Simulation summary

crystal; space group; case; method; remark; result
Ru2IrGa3; P4/mmm, tetragonal; -; DFT (r2SCAN); -; "free-carrier plasma energy without interband screening 6.54 eV; minimum principal-axis bare plasma energy ħω_p,min 5.98 eV; energy of the lowest plasmon mode 19.68 eV; total solar absorptance of an opaque surface 41 %; luminous transmittance of a 10 nm thick film 39 %; width of the photon-energy range with hyperbolic dispersion 0.00 eV"
GaAl3Sb4 (100) surface; P-43m, cubic; top layer half a plane of GaAl, then 2 Sb, from the bulk band edges; hybrid DFT (HSE06); -; surface ionization potential (IP) 4.93 eV
Zr2Pt9Sn; P4/mmm, tetragonal; -; DFT (r2SCAN); -; "NN Pt–Pt separation 2.82 Å; closest Zr–Pt contact distance 2.82 Å; closest Pt–Sn contact distance 2.84 Å"
Ga8BiAs7; F-43m, cubic; positive charge carriers (holes); r2SCAN with spin–orbit coupling; The undoped crystal's own electrons and holes change the coefficient by 10 μV/K or more up to 10¹⁹ per cm³ at 300 K, up to 10¹⁹ at 600 K and up to 10²⁰ at 900 K, and the second set's often at heavier doping and lower temperature too. Those values, of which some even have their sign reversed, hang on the gap, and on giving electrons and holes the same relaxation time. r2SCAN can close a real gap; maximum PF/τ at 600 K with a Seebeck coefficient of at least 100 μV/K in magnitude 13 ×10¹⁰ W/(m K² s)
interface between largely disordered La3Ti and amorphous HfO2; -; -; r2SCAN with HSE06 band edges; "a learned potential made the glass; doubtful"; p-type Schottky barrier 4.614 eV
Ca2PdO4; Pbam; interstitial Pd; r2SCAN with HSE06 band edges; -; "ZPL (h⁺ capture at q = 0) 1.47 eV; Franck–Condon relaxation energy on hole trapping by the 0 charge state 0.31 eV; average phonon energy ⟨ħω⟩ for hole trapping at a defect of charge 0 51 meV; S (Huang–Rhys, lower bound) for h⁺ capture at q = 0 6.0; ΔEb (classical, nonradiative hole capture, q = 0) 1.09 eV; PL peak position for radiative hole capture by the 0 charge state 1.16 eV"
amorphous Si25Ge22Te53; -; -; r2SCAN+rVV10; a learned potential made the glass; "volumetric mass density 4.725 g cm⁻³; Young's modulus E 26.628 GPa; average atomic coordination 2.923; average bond distance 2.569 Å; formation energy E_f 0.053 eV/atom"
olivine-type CaMnSiO4; -; -; r2SCAN+U; -; "electron effective mass along b 0.48 m_0; electron effective mass along c 0.48 m_0; effective mass of electrons along the crystallographic a axis 0.50 m_0"
Sc4Ni3Zn; P4/mmm, tetragonal; -; DFT (r2SCAN); -; "free-carrier plasma energy without interband screening 5.38 eV; minimum principal-axis bare plasma energy ħω_p,min 5.31 eV; energy of the lowest plasmon mode 13.62 eV; total solar absorptance of an opaque surface 42 %; luminous transmittance of a 10 nm thick film 44 %; width of the photon-energy range with hyperbolic dispersion 0.00 eV"
arsenene on Bi2Te2Se; -; -; r2SCAN+rVV10 with HSE06 band edges; -; CBM of arsenene relative to Bi2Te2Se 1.39 eV
Ba4Ag3Al; Pmm2, orthorhombic; -; DFT (r2SCAN); -; "interband contribution to ε2 at 3 eV 6.2; interband contribution to ε2 at 5 eV 3.7"
Co3Mn3V2O16; P1, triclinic; -; r2SCAN+U; -; cell volume per atom 10.0 Å³ per atom
Sc4CPSe2; P2/m, monoclinic; -; DFT (r2SCAN); -; "interband contribution to ε2 at 0.5 eV 3.6; interband contribution to ε2 at 0.75 eV 2.3; interband contribution to ε2 at 1 eV 0.82; interband contribution to ε2 at 1.25 eV 0.78; interband contribution to ε2 at 1.5 eV 1.2; interband contribution to ε2 at 2 eV 7.8"
Sc4As2SeS; P2/m, monoclinic; -; DFT (r2SCAN); metallic, and in good metals electrons carry most of the heat; "bulk-to-shear modulus ratio 1.49; vl 6.13 km s⁻¹; shear sound velocity 3.65 km s⁻¹; mean sound speed 4.04 km s⁻¹; Debye temp. 445 K; glass limit of κ_lat 1.0 W/m·K"
Cs5CoSO2; P4/mmm, tetragonal; -; PBEsol+DMFT; -; "largest long-lived d-shell local moment in the paramagnetic state 1.987 μB; max. instantaneous d moment 2.113 μB"
Cs2Al2GeSi; P4mm; -; DFT (r2SCAN); -; "volume-normalised absorption cross-section of a small spherical particle in water over 400–700 nm 7.8 μm²/μm³; volume-normalised absorption cross-section of a small spherical particle in water over 700–1350 nm 3.1 μm²/μm³"
Li7CuAl8O16; R-3m, rhombohedral; -; hybrid DFT (HSE06); -; formation energy -2.69 eV/atom
MgPt5Zn4; P4/mmm, tetragonal; -; DFT (r2SCAN); -; "real dielectric function ε1(633 nm) -6.2; absorptive part ε2 of the complex permittivity for 633 nm light 15"
Ca6InO8; Fm-3m, cubic; -; hybrid DFT (HSE06); -; theoretical spin-resolved band gap (one channel) 5.48 eV
Zr2Rh5GaB2; P4/mbm; -; DFT (r2SCAN); -; "volume-normalised absorption cross-section of a small spherical particle in water over 400–700 nm 12 μm²/μm³; volume-normalised absorption cross-section of a small spherical particle in water over 700–1350 nm 4.6 μm²/μm³"
Ba2CaC6O6N6; R-3, rhombohedral; K_Ba center, in equilibrium with the competing phases the host would decompose into; r2SCAN with HSE06 band edges; further charges may be stable; "formation energy in the 0 charge state with the Fermi level at the valence band maximum 2.44 eV; formation energy in the -1 charge state with the Fermi level at the valence band maximum 3.85 eV"
Pd4Pt3In; C2/m; -; DFT (r2SCAN); -; "average Bader charge of Pd -0.03 e; average Bader charge of Pt -0.28 e; average Bader charge of In 0.95 e"
C4H6CuN8; P2_1/c, monoclinic; -; r2SCAN+rVV10; -; "shear modulus 7.7 GPa; elastic modulus 20.2 GPa; Poisson ratio (ν) 0.31; ρ_calc 1.86 g cm⁻³; hydrostatic bulk modulus 13.5 GPa; universal elastic anisotropy index 5.1"
LaBiO3; P2_1/m, monoclinic; -; DFT (r2SCAN); -; "E_above_hull 79 meV/atom; cohesion energy 5.41 eV/atom; ρ_calc 7.67 g cm⁻³; SOC-corrected formation energy -2.383 eV/atom"
Cs5Br4F; I4, tetragonal; -; hybrid DFT (HSE06); -; theoretical energy band gap 5.50 eV
Cd0.125Mg0.875Se0.1875Te0.8125/CdSe0.4375Te0.5625 on MgSe0.1875Te0.8125(001); -; -; HSE06 with spin–orbit coupling; -; "CBM of CdSe0.4375Te0.5625 relative to Cd0.125Mg0.875Se0.1875Te0.8125 -1.10 eV; VBM of Cd0.125Mg0.875Se0.1875Te0.8125 relative to CdSe0.4375Te0.5625 -0.400 eV; theoretical bandgap of Cd0.125Mg0.875Se0.1875Te0.8125 2.66 eV; theoretical bandgap of CdSe0.4375Te0.5625 1.16 eV"
Rb3NbF7; Cm, monoclinic; -; DFT (r2SCAN); -; magnetic moment at the Nb site 0.52 μB
PdPt2B; Cmcm, orthorhombic; -; DFT (r2SCAN); -; "free-carrier plasma energy without interband screening 5.03 eV; minimum principal-axis bare plasma energy ħω_p,min 4.55 eV; plasmonic quality factor −ε1/ε2 at 633 nm 0.32; total solar absorptance of an opaque surface 36 %; luminous transmittance of a 10 nm thick film 24 %; mean imaginary part of the interband dielectric function from 800 to 2500 nm 44"
Rb3NpF6; C2, monoclinic; -; r2SCAN shifted to the HSE06 gap; -; "refractive index along c* at a wavelength of 589 nm 1.47; refractive index at 589 nm for light polarized along b 1.47; na(589 nm) 1.49"
NaSmS2; R-3m, rhombohedral; -; DFT (r2SCAN); 4f levels left out; theoretical direct gap Eg^dir 3.25 eV
Hg2Zn2OF6; Fd-3m; -; DFT (r2SCAN); -; "phonon free energy at 50 K 43 meV/atom; phonon free energy at 100 K 39 meV/atom; phonon free energy at 200 K 24 meV/atom; phonon free energy at 298 K -1 meV/atom; phonon free energy at 600 K -119 meV/atom; phonon free energy at 1000 K -334 meV/atom"
YRhBi; Pnma; -; DFT (r2SCAN); -; "interband contribution to ε2 at 0.5 eV 31; interband contribution to ε2 at 0.75 eV 20; interband contribution to ε2 at 1 eV 13; interband contribution to ε2 at 1.25 eV 16; interband contribution to ε2 at 1.5 eV 14; interband contribution to ε2 at 2 eV 12"